| formula | space group | case | theory | remark | defect formation energy [eV] |
|---|---|---|---|---|---|
| indium monoxide (InO) | I4/mmm, no. 139 | neutral vacancy on the O sublattice (V_O), O-rich | r2SCAN meta-GGA | - | 4.39 |
| Mg₂CrTaN₄ | P2/m, no. 10 | neutral vacancy on the Ta sublattice (V_Ta), Ta-rich | r2SCAN meta-GGA | - | 8.15 |
| La₈AgGa₂ | P1̄, no. 2 | neutral interstitial Ga (Gaᵢ), 33-atom cell, from the pure elements | DFT-LDA | doubtful: it includes the strain energy of another functional's geometry | -0.46 |
| YbCu4Cd | F-43m | neutral Cd-on-Yb antisite, 24-atom cell, from the pure elements | r2SCAN meta-GGA | doubtful | 1.37 |
| In₃Al₃P₅Sb | Cm, no. 8 | neutral vacancy on the Al sublattice (V_Al) (next to 4 P), 36-atom cell, from the pure elements | DFT (PBEsol) | doubtful | 4.35 |
| Sr₂MgPt₄Ga₃ | P4̄m2, no. 115 | neutral antisite Pt on the Mg sublattice (Pt_Mg), 40-atom cell, from the pure elements | WC | doubtful: it includes the strain energy of another functional's geometry | 0.70 |
| ScPd₂In₇ | I4/mmm, no. 139 | neutral C at an interstitial site (Cᵢ), 30-atom cell, from the pure elements | SOGGA | doubtful: it includes the strain energy of another functional's geometry | 1.88 |
| CsPd2F5 | C2/c | neutral F vacancy (site 2 of 2), 32-atom cell, from the pure elements | HSE06 hybrid DFT | doubtful: it includes the strain energy of another functional's geometry | -0.50 |
| AuAsS₄ | P1̄, no. 2 | neutral vacancy on the Au sublattice (V_Au) (site 1 of 2), 36-atom cell, from the pure elements | r2SCAN+rVV10 | - | 1.22 |
| ordered In₀.₅Al₀.₅P | Pmm2, no. 25 | neutral Cu at an interstitial site (Cuᵢ), 24-atom cell, from the pure elements | MACE-MPA-0 (machine-learned potential) | - | 1.29 |
| Sr₄GeTeI₂ | P2/m, no. 10 | neutral interstitial I (Iᵢ), 32-atom cell, from the pure elements | DFT (PBEsol) | - | -1.20 |
| In₅GaAs₂Sb₄ | Pm, no. 6 | neutral antisite As on the Sb sublattice (As_Sb) (site 1 of 4), 24-atom cell, from the pure elements | DFT-LDA | doubtful: it includes the strain energy of another functional's geometry | -0.03 |